Computed values

r²SCAN gives Cu2Ag5 (space group #139) a reflectance (450 nm) of 63 %, a reflectance (550 nm) of 82 %, a reflectance (633 nm) of 94 % and a reflectance (650 nm) of 95 %.

r²SCAN predicts that Mg5PdPt6 (space group #71) has a nearest neighbours (Mg–Pt) of 2.68 Å and a nearest neighbours (Mg–Pd) of 2.77 Å.

r²SCAN predicts that Ca4Cu3Zn (space group #25) has a lattice constant a of 4.234 Å, a lattice constant b of 4.266 Å, a lattice constant c of 10.80 Å, a density of 3.545 g/cm³ and a mean distance to the nearest neighbour of 2.749 Å.

r²SCAN predicts that LaRh2IrB (space group P4/mmm) has a plasma frequency of 3.90 eV, a rms Fermi velocity of 3.79 ×10⁵ m/s, a resistivity times mean free path of 14.4 ×10⁻¹⁶ Ω m², a lowest plasma frequency of 3.88 eV, a highest plasma frequency of 3.91 eV and a resistivity times mean free path along best axis of 13.7 ×10⁻¹⁶ Ω m².

r²SCAN predicts that a (20-1) slab of Ba2Ag(PO4)2 (space group #12) (outermost layer Ba, subsurface O) has an outer atoms move out from slab middle (Ba) of -0.30 Å.

GGA-PBEsol gives BeZn4STe4 (space group I-4) (remark: without LO-TO splitting) a highest zone-center phonon of 454 cm-1.

SCAN predicts that Al2SSe2 (space group #71) has an electron effective mass of 1.06 m_e.

r²SCAN gives ordered PdSn0.25Si0.75 (space group #6) a nearest neighbours (Pd–Si) of 2.42 Å and a nearest neighbours (Pd–Sn) of 2.64 Å.

r²SCAN+SOC predicts that CoNi (space group Pmmn) has a magnetic hardness parameter of 0.42, a bound on the energy product of 367 kJ/m³ and a spin magnetisation of 1.42 T. In experiments on Co0.5Ni0.5 (alloy, Fm-3m), the saturation moment per atom is 1.14 μB.

r²SCAN+rVV10 predicts that C8H10FeN4O6S2 (space group #2) has a field gradient Vzz (Fe) of 13.8 ×10²¹ V/m², a field gradient's asymmetry (Fe) of 0.05, a field gradient Vzz (S) of 20.9 ×10²¹ V/m², a field gradient's asymmetry (S) of 0.46, a quadrupole coupling size (S) of 35.0 MHz and a highest NQR line (S) of 18.1 MHz.

r²SCAN+SOC gives holes in Y2Cu2O2TeSe (space group #99) a highest power factor over relaxation time (300 K) of 22 ×10¹⁰ W/(m K² s), a highest power factor over relaxation time (600 K) of 53 ×10¹⁰ W/(m K² s) and a highest power factor over relaxation time (900 K) of 73 ×10¹⁰ W/(m K² s).

HSE predicts that TaRh5 (space group #65) has an elastic Debye temperature of 470.9 K.

r²SCAN+rVV10 with HSE06 band edges gives Fe on Sc's site in Rb2TbScTe4 (space group P2/m) (in the growth that favours it most) a formation energy with Fermi level in mid gap of 1.05 eV.

r²SCAN+rVV10 gives ZnGa2GeAs4 (space group #112) a mean surface energy of the equilibrium shape of 0.89 J/m², a share of the equilibrium shape on its main form of face of 51 %, a flatness of the equilibrium shape of 1, an elongation of the equilibrium shape of 1.06, a sphericity of the equilibrium shape of 0.95 and a formation energy of a 5 nm particle of -0.161 eV per atom.

r²SCAN+rVV10 gives a-Al2O3–HfO2–SiO2 (36.1 mol% Al2O3, 39.5 mol% HfO2, 24.5 mol% SiO2) (remark: a learned potential made the glass; this method failed its lab check; its conductivities tend to be low) a Allen-Feldman thermal conductivity (600 K) of 1.12 W/(m K).

HSE06+SOC gives holes in 2H-SnS2 (space group P-3m1) a Seebeck coefficient at 300 K (doping 1e+18 per cm³) of 718 μV/K, a Seebeck coefficient at 300 K (doping 1e+19 per cm³) of 520 μV/K, a Seebeck coefficient at 300 K (doping 1e+20 per cm³) of 323 μV/K and a Seebeck coefficient at 300 K (doping 1e+21 per cm³) of 144 μV/K.